Simulation summary

When Sc₂PdGa (#123) is calculated with DFT-r2SCAN, the unit cell volume (Z = 1) is 73.16 Å³. When Ba₂ScGaO₅ (#74) is calculated with DFT (LDA), the volume of the unit cell is 522.4 Å³ and the number of atoms in the cell is 36.